Simulation summary

Task: estimate the PET-OMat-S (machine-learned potential) result for ordered Mo₀.₇₅W₀.₂₅N (P6̄m2) (+1.6% uniaxial strain along [11-20], other dimensions held).
Answer: min. optical phonon freq. at Γ (imag. as negative) 122.4 1/cm

Task: estimate the DFT-r2SCAN result for BiAgBa₂O₆ (C2/m).
Answer: b-axis hole mass m_h,b 1.3 mₑ, effective hole mass along a direction tilted 10° from the c axis 1.6 mₑ and hole effective mass at 10 degrees from the direction perpendicular to the bc plane 3.3 mₑ

Q: What does DFT-r2SCAN give for D022 vanadium trialuminide (at 300 K) (remark: metallic, and in good metals electrons carry most of the heat; the lattice part leaves out scattering by electrons, so may be too high)?
A: The lattice contribution to the thermal conductivity parallel to a is 51 W/m-K, the κ_ph ∥ b is 51 W/m-K and the κ_L along c is 27 W/m-K.

Q: What does DFT-r2SCAN give for SnZnF₄ (C2/c)?
A: The electron effective mass at 4° from the c axis is 0.80 mₑ, the effective mass of electrons at an angle of 4° to the normal of the (100) plane is 0.90 mₑ and the m_e* along b is 4.7 mₑ.